Simulation summary

SevenNet-0 (machine-learned potential) run on Ag2RhO2F in P-3m1, trigonal finished: cell volume V = 80.05 Å³, number of formula units Z = 1
DFT-HSE06 run on LaAgCdSb2 in P3m1 finished: cell volume V (5 atoms) = 143.5 Å³
SCAN run on ordered GaP0.5As0.5 in P3m1, trigonal finished: unit cell volume (4 atoms) = 86.52 Å³, volume per atom = 21.63 Å³
DFT-PBEsol run on Zr2TiGe2C2 in P-3m1, trigonal finished: cell volume = 104.0 Å³, number of formula units Z = 1
PBE+U run on BaSr2MnF10 in Cmcm finished: cell volume = 821.5 Å³, number of atoms in the cell = 56, volume per atom = 14.67 Å³
DFT-r2SCAN run on PaO2Br in Cmcm finished: cell volume V (Z = 4) = 354.2 Å³
DFT-PBEsol run on TiNi5 in Cmmm finished: volume of the unit cell = 131.6 Å³, number of formula units Z = 2
r²SCANh run on Rb2ClBr in P4/mmm, tetragonal finished: unit cell volume = 155.5 Å³, number of formula units Z = 1, volume per atom = 38.87 Å³
PET-MAD-S 1.6 (machine-learned potential) run on BaZnGe in P63/mmc, hexagonal finished: unit-cell volume (6 atoms) = 164.4 Å³
DFT-r2SCAN run on KBa5Ru2H12OF in P4/m, tetragonal finished: unit-cell volume (22 atoms) = 322.1 Å³
DFT-r2SCAN run on Mg3In2Se6 in R3, rhombohedral finished: unit cell volume (hexagonal axes, 33 atoms) = 932.3 Å³
vdW-DF-cx run on NiAgSn8 in C222, orthorhombic finished: cell volume V = 489.6 Å³, number of atoms in the cell = 20
r²SCAN+rVV10 run on Cu4Te2SeCl in I-42m, tetragonal finished: cell volume (Z = 2) = 349.3 Å³
DFT-r2SCAN run on Nd2(CN2)3 in C2/m, monoclinic finished: unit cell volume = 311.7 Å³, number of atoms in the cell = 22
HISS run on Al2Ga2P2BiSb in Pmm2, orthorhombic finished: volume of the unit cell (8 atoms) = 197.2 Å³
PET-OMAD-S (machine-learned potential) run on K8SeS3 in Pm-3m finished: unit cell volume = 405.7 Å³, number of formula units Z = 1
r²SCAN+rVV10 run on BaSnS2 in P21/c finished: volume of the unit cell = 448.8 Å³, number of formula units Z = 4
DFT-r2SCAN run on K3Ni6Ge2P4 in Cm, monoclinic finished: unit cell volume (Z = 2) = 590.4 Å³, volume per atom = 19.68 Å³
DFT-r2SCAN run on RuCo3Ni3 in R3m, rhombohedral (remark: doubtful) finished: cell volume V (hexagonal axes, 21 atoms) = 236.8 Å³
PET-OMat-S (machine-learned potential) run on NiAu2Zn in P4mm, tetragonal finished: cell volume (Z = 1) = 60.36 Å³, volume per atom = 15.09 Å³
DFT-r2SCAN run on In3Al2Sb3As2 in R3m, rhombohedral finished: cell volume (hexagonal axes) = 903.6 Å³, number of formula units Z = 3
r²SCAN+rVV10 run on NbO(N2H6)F5·H2O in Pnma, orthorhombic finished: volume of the conventional unit cell = 608.4 Å³, number of formula units Z = 4
DFT-r2SCAN run on BaTl3 in Pm-3m finished: volume of the conventional unit cell (4 atoms) = 132.0 Å³, volume per atom = 33.01 Å³
DFT-r2SCAN run on KLa2NbO6 in P21/c, monoclinic finished: unit cell volume = 309.8 Å³, number of formula units Z = 2